According to HSE06, Cr2Tl3O8 (R-3m, no. 166) has a sizes of the largest moments within atomic spheres (Tl) of 0.22 μB. According to HSE06, Ce2Th3O9 (I-4m2) has a sizes of the largest moments within atomic spheres (Ce) of 0.91 μB.